Task: estimate the r2SCAN result for Y4P3Se (I4/mmm).
Answer: electrical resistivity of a square nanowire 8 nm wide at 300 K (r2SCAN) 35.4 μΩ cm

Task: estimate the r2SCAN result for cubic perovskite BaNbO$_3$.
Answer: electrical resistivity of a square nanowire 8 nm wide at 300 K (r2SCAN) 20.6 μΩ cm

Q: What does r2SCAN give for CuAuAl$_4$ (P4/mmm)?
A: The electrical resistivity of a square nanowire 8 nm wide at 300 K (r2SCAN) is 18.6 μΩ cm.

Task: estimate the r2SCAN result for Ti$_2$PtN (Cmcm).
Answer: electrical resistivity of a square nanowire 8 nm wide at 300 K (r2SCAN) 28.9 μΩ cm